Crystal & Symmetry & Functional & Calculated minimum direct band gap [eV] & Calculated fundamental gap including spin–orbit effects [eV] & Calculated smallest direct gap including spin–orbit coupling (SOC) [eV] \\
\hline
Hf$_2$Pd$_2$GaSb & I$\bar{4}$2d & HSE06 & 0.63 & 0.63 & 0.63 \\